Dy3GaO6 (Cmc21) by r²SCAN -> E_b (hydrogenic donor) 46.4 meV, effective Bohr radius of a hydrogenic donor 11.5 Å, static relative permittivity ε_r screening a point charge 13.4
Hf1 O4 Sn1 (P2/c, monoclinic) by r²SCAN -> E_b (hydrogenic donor) 35.5 meV, effective Bohr radius of a hydrogenic donor 12.3 Å, static relative permittivity ε_r screening a point charge 16.1